{"compound": "CaHf6TiCo6PtSb7As", "space_group": "R3m", "method": "r²SCAN", "unit cell volume (hexagonal axes, 69 atoms) [Å³]": 1328}
{"compound": "TiTaNbC₃", "space_group": "P3m1", "method": "PET-MAD-S 1.6 (machine-learned potential)", "unit cell volume (Z = 1) [Å³]": 65.14, "volume per atom [Å³]": 10.86}
{"compound": "Sc₄BiTeSe₂", "space_group": "I4̄m2", "method": "PET-OMat-S (machine-learned potential)", "unit cell volume (Z = 2) [Å³]": 379.2}
{"compound": "Ti₂Pd₂GeSi", "space_group": "R3m", "method": "DFT-LDA", "unit cell volume (hexagonal axes, 36 atoms) [Å³]": 588.2}
{"compound": "FePd₅", "space_group": "Cmmm", "method": "PET-OMat-S (machine-learned potential)", "unit cell volume (12 atoms) [Å³]": 178.5}
{"compound": "CaMgOS", "space_group": "R3m", "method": "PET-OMat-S (machine-learned potential)", "unit cell volume (hexagonal axes, Z = 3) [Å³]": 192.6}
{"compound": "Ba₂LaNbO₆", "space_group": "C2/m", "method": "GGA-PBEsol", "unit cell volume (20 atoms) [Å³]": 318.7}
{"compound": "Ba₂PtSe", "space_group": "P4/mmm", "method": "r²SCAN", "unit cell volume [Å³]": 139.1, "number of formula units Z": 1, "volume per atom [Å³]": 34.77}
{"compound": "CdBeS₂", "space_group": "Pna2₁", "method": "r²SCAN", "unit cell volume [Å³]": 305.8, "number of atoms in the cell": 16}
{"compound": "cadmium metastannate", "space_group": "Cm", "method": "SevenNet-l3i5 (machine-learned potential)", "unit cell volume (Z = 4) [Å³]": 261.4, "volume per atom [Å³]": 13.07}
{"compound": "AlSi₂Bi", "space_group": "R3m", "method": "r²SCAN+rVV10", "unit cell volume (hexagonal axes) [Å³]": 312.1, "number of atoms in the cell": 12}
{"compound": "YRhZnGe₂", "space_group": "I4̄m2", "method": "r²SCAN", "unit cell volume (Z = 2) [Å³]": 175.2}
{"compound": "stannic sulfide", "space_group": "Pnnm", "method": "DFT-LDA", "unit cell volume [Å³]": 140.1, "number of atoms in the cell": 6}
{"compound": "Ca₂MnOsO₆", "space_group": "P2₁/c", "method": "r²SCAN+U", "unit cell volume [Å³]": 227.4, "number of atoms in the cell": 20, "volume per atom [Å³]": 11.37}
{"compound": "La₂Ru₂Ir₂As₃P", "space_group": "C2", "method": "rVV10+SOC", "unit cell volume [Å³]": 395.3, "number of atoms in the cell": 20}
{"compound": "Sr₃GaO", "space_group": "Pm3̄m", "method": "vdW-DF3-opt2", "unit cell volume [Å³]": 131.5, "number of formula units Z": 1}
{"compound": "CdZn₄Se₂Te₃", "space_group": "R3m", "method": "PET-MAD-S 1.6+D3(BJ) (machine-learned potential)", "unit cell volume (hexagonal axes) [Å³]": 806.7, "number of formula units Z": 3, "volume per atom [Å³]": 26.89}
{"compound": "Ta₃Nb₃W₄Mo₂", "space_group": "I4/mmm", "method": "N12", "unit cell volume [Å³]": 396.1, "number of formula units Z": 2}
{"compound": "HfSn₃S₆Se₂", "space_group": "C2/m", "method": "rev-vdW-DF2", "unit cell volume [Å³]": 594.4, "number of formula units Z": 2}
{"compound": "ScAgSn2", "space_group": "P4/mmm", "method": "PET-OMAD-S (machine-learned potential)", "unit cell volume (Z = 1) [Å³]": 83.11}
{"compound": "YHfIr₂Al", "space_group": "I4̄m2", "method": "AM05", "unit cell volume (Z = 2) [Å³]": 192.4}
{"compound": "Al₃AsO₆", "space_group": "R3̄", "method": "r²SCAN+rVV10", "unit cell volume (hexagonal axes, 120 atoms) [Å³]": 1249, "volume per atom [Å³]": 10.41}
{"compound": "Ta3CrW2C3", "space_group": "P3m1", "method": "HSE", "unit cell volume (Z = 1) [Å³]": 112.9}
{"compound": "Ir₃Al", "space_group": "I4/mcm", "method": "LAK", "unit cell volume (Z = 4) [Å³]": 229.8}